MnCu4Hg5 in P4/mmm was studied in MACE-MPA-0 (machine-learned potential), where its volume equals 17 Å³/atom. Within r2SCAN meta-GGA, Nb₃Si(PO₄)₆ in R3 is found to have a net magnetic moment of 0.0 μB/atom. Within r2SCAN + SOC, holes in Ba₃W₂O₉ in R-3c (remark: The holes are so heavy that they may hop rather than move in bands, which the calculation assumes) is found to have a highest power factor over relaxation time (300 K) of 6.0 ×10¹⁰ W/(m K² s), a highest power factor over relaxation time (600 K) of 6.6 ×10¹⁰ W/(m K² s) and a highest power factor over relaxation time (900 K) of 6.2 ×10¹⁰ W/(m K² s). Within r2SCAN+rVV10, BaSb2Se4 in P21/c is found to have a formation energy of -0.9 eV/atom. Hf₅Sn₂C₃ in R-3m was studied in HSE06 hybrid DFT, where its calculated band gap equals 0.0 eV. Rb₃TcO₄ in I-42m (-2% uniaxial strain along [100]) was studied in mBJ (remark: doubtful), where its hole mass (harmonic mean over directions) equals 8.890 m_e. Within r2SCAN+rVV10, ZrGe₂ (010)/TiW (110) [bcc (110)] is found to have a work of separation of 4.06 J/m², a shortest distance across of 2.52 Å and a contact potential of 0.66 eV. Within r2SCAN meta-GGA, Sr₄OF₆ in P4₂/nmc is found to have an electronic permittivity of 2.30, an ionic permittivity of 4.53, a refractive index of 1.52, a birefringence of 0.007, a reflectance below the gap of 0.042 and an electronic polarisability of 13.9 Å³ per formula unit. Bi₅NiPd₁₀Te₇ in P3m1 was studied in r2SCAN meta-GGA, where its volume equals 22 Å³/atom. Within r2SCAN with the coupling to phonons, copper diselenide (CuSe₂) in Pa-3 is found to have a Sommerfeld coefficient γ in r2SCAN of 6.56 mJ/(mol K²). YMn₂O₆ in P-31m was studied in TPSS (remark: doubtful: it includes the strain energy of another functional's geometry), where its formation energy equals -2.2 eV/atom. Within r2SCAN meta-GGA, Hf4MnZn3 in P4/mmm is found to have a mean interband ε2 from 800 to 2500 nm of 25.